When Ca3Cu2Au4 [C2/m] is calculated with r2SCAN, the bare intraband plasma frequency ħω_p is 4.86 eV, the lowest principal unscreened plasma frequency is 3.79 eV, the lowest volume plasmon energy E$_p$ is 8.17 eV, the −ε$_1$/ε$_2$ at 633 nm is 0.39, the solar absorptance of an opaque sample is 38 % and the visible light transmittance of a 10 nm film is 34 %.

When K$_4$Ho$_3$BiTe$_8$ [R$\bar{3}$m] is calculated with r2SCAN+rVV10 shifted to the HSE06 gap, the real part of the refractive index at 589 nm with the electric field perpendicular to c is 3.17 and the refractive index for 589 nm light polarised parallel to the c-axis is 2.73.

When Ba$_4$PbAt$_4$(110) surface [C2/m] (9.6 Å film) is calculated with N12-SX, the calculated direct band gap is 0.992 eV.

When K2MnU3O12 [R-3m] is calculated with r2SCAN+U shifted to the HSE06 gap, the real part of the refractive index at 589 nm with the electric field perpendicular to c is 2.18 and the refractive index for 589 nm light polarised parallel to the c-axis is 2.26.

When non-crystalline Zr–Cu (50 at.% Zr and 50 at.% Cu) is calculated with r2SCAN (remark: a learned potential made the glass), the harmonic specific heat at 500 K is 0.317 kJ/(kg K) and the harmonic specific heat at 600 K is 0.319 kJ/(kg K).

We ran r2SCAN+U on brownmillerite-type Sr$_2$Fe$_2$O$_5$ [Ima2] and found that its electron DOS mass m$_{de}$ is 13 mₑ, its N$_c$ at 300 K is 1.2e+21 cm⁻³, its energy offset of the next same-spin conduction band is 0.00 eV, its valence-band hole effective mass is 0.74 mₑ, its effective hole mass for density of states calculations is 1.9 mₑ and its valence band effective density of states N$_v$ at 300 K is 6.8e+19 cm⁻³.

When Ca$_2$Bi$_4$Sb [I4/mmm] is calculated with r2SCAN+rVV10, the optical reflectivity R at 450 nm is 58 %, the optical reflectivity R at 550 nm is 76 %, the optical reflectivity R at 633 nm is 81 % and the optical reflectivity R at 650 nm is 81 %.

We ran r2SCAN on Nb$_2$Mn$_3$Ge [R$\bar{3}$m] (remark: metallic, and in good metals electrons carry most of the heat) and found that its K/μ is 1.19, its P-wave velocity V$_P$ is 5.81 km s⁻¹, its transverse speed of sound is 3.65 km s⁻¹, its average speed of sound is 4.02 km s⁻¹, its characteristic Debye temperature Θ is 488 K and its theoretical minimum κ$_L$ is 1.2 W/mK.

When Y$_2$ZrGeTe$_6$ [C2] is calculated with r2SCAN+rVV10, the formation enthalpy is -1.12 eV/atom.

We ran r2SCAN on LaAcNi$_2$Sb$_2$ [P$\bar{3}$m1] and found that its Sb 5p contribution to N(E$_F$) in states per eV per Sb atom is 0.12.

When TaTiCN [Imm2] is calculated with LDA+SOC (remark: doubtful: it includes the strain energy of another functional's geometry), the formation enthalpy is -0.89 eV/atom.

When Y$_3$Pd$_2$Zn$_9$ [Immm] is calculated with r2SCAN, the colour parameter L* is 83, the CIE a* is 4, the CIE 1976 b* coordinate is 7 and the chroma C* is 8.

We ran r2SCAN on Ca$_3$In$_2$Sn$_3$ [Cmcm] and found that its worst-axis ρ$_{0λ}$ is 36.5 ×10⁻¹⁶ Ω m².

We ran r2SCAN+rVV10 on the LiBr (100) [Fm$\bar{3}$m]/CuBSe$_2$ (101) [I$\bar{4}$2d] interface and found that its work of interfacial separation is 0.293 J m⁻², its closest atomic contact across the interface is 2.55 Å and its interface dipole (ID) is -0.780 eV.

We ran r2SCAN on rhombohedral silver tantalate [R3c] (at 300 K) and found that its median v$_g$ of heat-carrying phonons is 2.9 km s⁻¹.

When Rb$_2$PtTe$_2$ [Immm] is calculated with r2SCAN+rVV10, the average phonon frequency of the Rb atoms is 71 cm-1, the average phonon frequency of the Pt atoms is 104 cm-1 and the average phonon frequency of the Te atoms is 110 cm-1.

When ZnAl$_2$GeSb$_4$ [I$\bar{4}$2m] (temperature: 600, bands: hse06, carriers: electrons, doping: 19) is calculated with perturbation theory (r2SCAN), the AMSET input high-frequency relative permittivity is 13.7.

We ran r2SCAN on NiIr$_2$Zn$_8$ [Immm] and found that its V$_{zz}$(Ni) is 1.16 ×10²¹ V/m², its quadrupole asymmetry parameter for nickel is 0.43, its magnitude of the Ni quadrupole coupling constant is 4.53 MHz and its max. NQR freq. (Ni) is 2.34 MHz.

When Cu$_2$HgSiSe$_4$ (110) [Pmn2$_1$] with a GaN (10$\bar{1}$0) [P6$_3$mc] overlayer is calculated with r2SCAN+rVV10 with HSE06 band edges, the VBO (GaN − Cu$_2$HgSiSe$_4$) is -0.95 eV and the CBO (GaN − Cu$_2$HgSiSe$_4$) is 1.21 eV.

We ran r2SCAN + SOC on V2CePbO8 [I-4m2] and found that its r2SCAN+SOC band gap is 0.64 eV.

When palladium diselenide (PdSe$_2$) [C2/m] is calculated with r2SCAN, the Fermi-level density of states is 0.47 per eV per atom.

When Ta$_3$Nb$_4$Ni$_6$ [R$\bar{3}$m] is calculated with r2SCAN, the smallest nickel–nickel separation d$_{min}$ is 2.41 Å, the shortest Ta–Ni bond length is 2.54 Å and the smallest niobium–niobium separation d$_{min}$ is 2.57 Å.

In experiments on NbC (Fm-3m), the bulk modulus is 296 GPa. When cubic columbium carbide is calculated with r2SCAN, the bulk elastic modulus is 313 GPa.

When Bi$_2$MgSe$_4$ [R$\bar{3}$m] is calculated with HSE06 + SOC, the intrinsic conductivity normalised by the relaxation time τ at 300 K is 3.6e-05 ×10¹⁸ per Ω m s, the intrinsic conductivity normalised by the relaxation time τ at 600 K is 0.015 ×10¹⁸ per Ω m s and the intrinsic conductivity normalised by the relaxation time τ at 900 K is 0.14 ×10¹⁸ per Ω m s.